AgPSe4 (C2/c) by r2SCAN+rVV10 => layer thickness between outermost nuclei 6.32 Å, layer strain when freed 0.0 %, layer spacing in the crystal 8.80 Å, shortest contact between layers 3.66 Å
ScMnCoB2 (scandium manganese cobalt boride) (I-4m2) by DFT-r2SCAN => largest spin moment within a sphere 2.40 μB
intermetallic LaNiIn2 (Cmcm) by DFT-r2SCAN => absorption of a small sphere in water (400 to 700 nm) 16 μm²/μm³, absorption of a small sphere in water (700 to 1350 nm) 5.2 μm²/μm³
ZnBeSe2 (zinc beryllium selenide) (P-4m2) by DFT-r2SCAN => largest shear thickness coupling k2 0.3 %, largest clamped film e31f 0.11 C/m², largest harvesting figure 0.16 GPa
U2RhC2 (uranium rhodium carbide) (I4/mmm) by DFT (LDA) => volume 14 Å³/atom
C6H8N2NiO4S (Cmcm) by r2SCAN+rVV10 => energy of formation -0.5 eV/atom
BeSe(110) with a MoSe2(0001) overlayer by r2SCAN+rVV10 with HSE06 band edges => valence offset (film less substrate) 1.10 eV, conduction offset (film less substrate) -0.84 eV
intermetallic PdAu6Al (Amm2) by DFT-r2SCAN => energy of formation -0.2 eV/atom